We ran PBEsol on Mn5Al6 (#71) and found that its total spin moment is 10.92 μB per formula unit.

We ran r2SCAN on MnZn6CoN2 (#139) (remark: doubtful: the cell isn't fully relaxed; another spin order may be lower) and found that its net moment per formula unit is 3.73 μB.

We ran HSE06 on GeV2S4Se2 (#164) (remark: another spin order may be lower) and found that its total spin moment per formula unit is 2.01 μB.

We ran PBE on La2MgHfO6 (#225) and found that its magnetic moment is 0.00 μB per formula unit.

When Ag2CdSiTe3S (Cm) is calculated with HSE06+D3, the total magnetic moment per formula unit is 0.00 μB.

When RbRhF4 (C2/c) is calculated with r2SCAN, the total spin moment is 0.00 μB per formula unit.

We ran r2SCAN on AuSiF6 (P-1) and found that its net moment is 0.00 μB/formula unit.

We ran r2SCAN on LiPd2CuH (P4/mmm) and found that its magnetic moment is 0.00 μB per formula unit.

We ran r2SCAN on Ti3MnFe4 (P4/mmm) and found that its magnetic moment per formula unit is 8.14 μB.

When Ca5Si2N6 (C2/m) is calculated with r²SCAN+rVV10, the net moment per formula unit is 0.00 μB.

We ran LDA+U on BaSrMn2O6 (#225) (remark: not the ground state) and found that its net moment is 6.27 μB/formula unit.

When La2Mn2O3S2 (#139) is calculated with HSE06, the magnetic moment is 0.00 μB/formula unit.

We ran r2SCAN on ZnMnF6 (#148) and found that its total spin moment is 3.00 μB/formula unit.

We ran r²SCAN+U+rVV10 on FrCrBr3 (#12) and found that its total magnetic moment is 0.00 μB/formula unit.

When LiSc5Cd6 (Immm) is calculated with r2SCAN, the net magnetic moment per f.u. is 0.00 μB.

When Li2Al2Se3S (#5) is calculated with r2SCAN, the net magnetic moment is 0.00 μB/formula unit.